Computed values

Q: What does PBEsol give for Zr2AgGa in Fm-3m?
A: The volume of the conventional unit cell (16 atoms) is 302.8 Å³ and the volume per atom is 18.92 Å³.

Task: estimate the PBEsol result for TaNb3Sb4 in Pmm2, orthorhombic.
Answer: volume of the conventional unit cell 168.1 Å³ and number of formula units Z 1

Task: estimate the r2SCAN+rVV10 result for ZnSn7(SCN)8F8 in Cm, monoclinic.
Answer: volume of the conventional unit cell (80 atoms) 1510 Å³

Task: estimate the r2SCAN+D3(BJ) result for TiSiO4 in Cmmm.
Answer: volume of the conventional unit cell (12 atoms) 108.3 Å³

Q: What does GFN1-xTB (tight binding) give for InGaAl8P10 in Cm?
A: The volume of the conventional unit cell is 881.9 Å³ and the number of formula units Z is 2.

Task: estimate the LDA result for Ca2Zr3O8 in C2/m, monoclinic.
Answer: volume of the conventional unit cell (26 atoms) 357.2 Å³

Task: estimate the PBE result for Mn4Rh2C in Fd-3m, cubic.
Answer: volume of the conventional unit cell 1394 Å³ and number of formula units Z 16

Q: What does r2SCAN give for AgSi in P21/m?
A: The volume of the conventional unit cell is 70.35 Å³ and the number of atoms in the cell is 4.

Task: estimate the PBEsol result for YCr2Ga2C in P4/mmm, tetragonal.
Answer: volume of the conventional unit cell 84.14 Å³, number of atoms in the cell 6 and volume per atom 14.02 Å³

Task: estimate the LDA result for InScN2 in P-4m2, tetragonal.
Answer: volume of the conventional unit cell 57.47 Å³ and number of formula units Z 1

Task: estimate the r2SCAN result for BaOs2O6 in P-31m, trigonal.
Answer: volume of the conventional unit cell 137.2 Å³ and number of formula units Z 1

Q: What does PBE give for Ge3Sn8C3 in Cm?
A: The volume of the conventional unit cell is 679.1 Å³ and the number of formula units Z is 2.

Task: estimate the LDA result for boron phosphide in P6_3/mmc, hexagonal.
Answer: volume of the conventional unit cell (Z = 2) 61.80 Å³

Task: estimate the rSCAN result for fluorite-type CoSi2 in Fm-3m.
Answer: volume of the conventional unit cell (Z = 4) 150.9 Å³

Q: What does r2SCAN give for Lu5Bi3 in P6_3/mcm, hexagonal?
A: The volume of the conventional unit cell (Z = 2) is 429.8 Å³.

Q: What does HSE06+D3 give for Zr3TiS8 in R-3m, rhombohedral?
A: The volume of the conventional unit cell (hexagonal axes) is 819.8 Å³ and the number of formula units Z is 3.

Q: What does SG4 give for Zn2Al3InSi2N8 in C2?
A: The volume of the conventional unit cell is 347.1 Å³ and the number of formula units Z is 2.

Q: What does HISS give for Cu3W13 in Amm2, orthorhombic?
A: The volume of the conventional unit cell is 485.3 Å³ and the number of formula units Z is 2.

Task: estimate the HSE06 result for LaRuGe in P4/nmm, tetragonal.
Answer: volume of the conventional unit cell 132.9 Å³ and number of atoms in the cell 6

Q: What does MACE-MPA-0 (machine-learned potential) give for Ti4InAg5Al6 in Fmmm, orthorhombic?
A: The volume of the conventional unit cell is 1067 Å³ and the number of formula units Z is 4.

Task: estimate the r2SCAN+rVV10 result for ruthenium diantimonide in Pa-3, cubic.
Answer: volume of the conventional unit cell (Z = 4) 264.7 Å³

Task: estimate the BLYP result for cubic perovskite BTO.
Answer: volume of the conventional unit cell (Z = 1) 67.15 Å³ and volume per atom 13.43 Å³

Q: What does r2SCAN give for iron diantimonide in Pnnm, orthorhombic?
A: The volume of the conventional unit cell is 118.9 Å³, the number of atoms in the cell is 6 and the volume per atom is 19.81 Å³.

Q: What does PBEsol give for Zr2N in Pnnm?
A: The volume of the conventional unit cell is 94.34 Å³ and the number of atoms in the cell is 6.

Q: What does SevenNet-0 (machine-learned potential) give for Sc3RhAl3Sn2 in P-62m, hexagonal?
A: The volume of the conventional unit cell (Z = 1) is 178.4 Å³.

Task: estimate the r2SCAN result for Mg3HgS4 in Cmmm, orthorhombic.
Answer: volume of the conventional unit cell 298.6 Å³ and number of formula units Z 2

Q: What does r2SCAN+rVV10 give for Cs2Sn2O3 in I-4m2, tetragonal?
A: The volume of the conventional unit cell (Z = 4) is 719.3 Å³.

Q: What does HSE06 give for stishovite (silicon dioxide) in P4_2/mnm, tetragonal?
A: The volume of the conventional unit cell is 46.50 Å³, the number of atoms in the cell is 6 and the volume per atom is 7.750 Å³.

Q: What does r2SCAN+rVV10 give for Na2CdSnS4 in I-4?
A: The volume of the conventional unit cell (Z = 2) is 413.3 Å³.

Task: estimate the r2SCAN result for DyFe4Al8 in I4/mmm.
Answer: volume of the conventional unit cell (26 atoms) 377.5 Å³

Q: What does r2SCAN+rVV10 give for Ac2Te2ClF in P4/nmm, tetragonal?
A: The volume of the conventional unit cell is 337.4 Å³ and the number of formula units Z is 2.

Q: What does r2SCAN give for PbHg3S2Se2 in Fmm2, orthorhombic?
A: The volume of the conventional unit cell is 957.4 Å³, the number of atoms in the cell is 32 and the volume per atom is 29.92 Å³.